First-principles data

## GdRu2Si4Y (space group Pm, monoclinic)
DFT-r2SCAN results
net moment: 0.90 μB per atom

## Ca6CrLa2Mn7O24 (space group P-1, triclinic)
r2SCAN+U results
net moment: 0.47 μB per atom